Calculated properties

Crystal  Space group  Case  Functional  Result  lab value
alpha-Sn  Fd-3m  -  DFT-r2SCAN  length of lattice vector a 6.568 Å; calculated density 5.565 g/cm^3; avg. NN distance rNN 2.844 Å; shortest Sn–X distance (X in the first shell) 2.844 Å; distance from Sn to its farthest first-shell neighbor 2.844 Å  a = 6.491 Å (α, diamond, 298 K), density 5.8 g/cm³ (gray tin, diamond type)
TiCrAs (titanium chromium arsenide)  I4/mmm  -  DFT-r2SCAN  calculated density 6.43 g/cm^3; energy above the lowest-energy combination of other phases 80 meV/atom; cohesive energy of the solid 4.31 eV atom⁻¹; total density of states (TDOS) at EF 0.77 per eV per atom  -
BaCdZnBi2 intermetallic  Pnma  spin-unpolarized  DFT-r2SCAN  E_form -0.51 eV atom⁻¹  -
HBr phase III  Cmc21  -  r2SCAN+rVV10  magnetic moment per atom 0.00 μB/atom  -